First-principles data

Calculations on Sr2Mg6Zn in C2/m with r2SCAN yield an energy above hull of 75 meV/atom, a cohesive energy of 1.74 eV/atom, a states at Fermi level of 0.51 per eV per atom, an unenhanced Sommerfeld coefficient of 10.89 mJ/(mol K²) and a density of 2.58 g/cm³.

With PBEsol+DMFT, we obtain for ScCo2Ga in Cmcm an electronic heat capacity coefficient γ of 20.632 mJ/(mol K²).